Calculated properties

Calculations on Ca3P (P21/m) with r2SCAN+rVV10 yield a ΔE_hull of 96 meV/atom, an atomisation energy per atom of 3.31 eV/atom, a DOS at EF of 0.31 per eV per atom, a γ_band of 2.92 mJ/(mol K²) and a crystallographic density Dx of 1.92 g/cm^3. With r2SCAN meta-GGA, we obtain for Ni14AlGe (P4/mmm) a ΔE_hull of 31 meV/atom, an atomisation energy per atom of 4.67 eV/atom, a DOS at EF of 1.14 per eV per atom, a γ_band of 42.9 mJ/(mol K²) and a crystallographic density Dx of 8.86 g/cm^3. Calculations on NiFeTi4 (F-43m) with r2SCAN meta-GGA yield a ΔE_hull of 8 meV/atom, an atomisation energy per atom of 4.88 eV/atom, a DOS at EF of 0.55 per eV per atom, a γ_band of 7.74 mJ/(mol K²) and a crystallographic density Dx of 5.63 g/cm^3. Calculations on ordered Hf0.5Zr0.5O2 (Pmn21) with r2SCAN meta-GGA yield a lowest optical phonon frequency at Γ (imaginary shown as negative) of 89.36 1/cm, a direction-averaged CLTE at room temperature of 8.305 ×10⁻⁶ K⁻¹, a macroscopic Grüneisen parameter at room temperature of 1.985, an isobaric heat capacity Cp at room temperature of 56.22 J/(mol K) and a S_298.15 of 52.38 J/(mol K). Calculations on Ga3Zn3Ag2 (C2/m) with r2SCAN meta-GGA yield a ΔE_hull of 92 meV/atom, an atomisation energy per atom of 2.27 eV/atom, a DOS at EF of 0.24 per eV per atom, a γ_band of 4.48 mJ/(mol K²) and a crystallographic density Dx of 7.80 g/cm^3. Calculations on Sc3CoC4 (Immm) with r2SCAN meta-GGA yield a heat capacity at constant volume (50 K) of 8.0 J/(mol K), a heat capacity at constant volume (100 K) of 44.0 J/(mol K), a heat capacity at constant volume (200 K) of 108.8 J/(mol K), a heat capacity at constant volume (298 K) of 143.2 J/(mol K), a heat capacity at constant volume (600 K) of 180.8 J/(mol K) and a heat capacity at constant volume (1000 K) of 192.0 J/(mol K). Calculations on SnPd2Sc2 (R-3m) with PBEsol+DMFT yield an electronic specific-heat coefficient γ of 2.420 mJ/(mol K²). Calculations on titanium phosphide (TiP) (R3m) with PBEsol+DMFT yield an electronic specific-heat coefficient γ of 1.846 mJ/(mol K²). Calculations on Pt4AuSe8 (F-43m) with r2SCAN meta-GGA yield a ΔE_hull of 58 meV/atom, an atomisation energy per atom of 3.93 eV/atom, a DOS at EF of 0.41 per eV per atom, a γ_band of 12.6 mJ/(mol K²), a crystallographic density Dx of 8.92 g/cm^3 and a formation enthalpy with spin-orbit coupling of -0.356 eV/atom. Calculations on NpCrOSe2 (C2/m) with r2SCAN meta-GGA yield a ΔE_hull of 0.0 meV/atom, an atomisation energy per atom of 5.14 eV/atom, a DOS at EF of 0.24 per eV per atom, a γ_band of 2.80 mJ/(mol K²), a crystallographic density Dx of 8.35 g/cm^3 and a formation enthalpy with spin-orbit coupling of -1.952 eV/atom. With r2SCAN meta-GGA, we obtain for HgMgSi2As4 (I-4) a lowest optical phonon frequency at Γ (imaginary shown as negative) of 47.84 1/cm, a direction-averaged CLTE at room temperature of 5.703 ×10⁻⁶ K⁻¹, a macroscopic Grüneisen parameter at room temperature of 0.731, an isobaric heat capacity Cp at room temperature of 180.40 J/(mol K) and a S_298.15 of 255.52 J/(mol K). Calculations on Sn2Pd4Mg3 (P-3m1) with r2SCAN meta-GGA yield a ΔE_hull of 48 meV/atom, an atomisation energy per atom of 3.73 eV/atom, a DOS at EF of 0.29 per eV per atom, a γ_band of 6.12 mJ/(mol K²), a crystallographic density Dx of 7.95 g/cm^3 and a formation enthalpy with spin-orbit coupling of -0.604 eV/atom.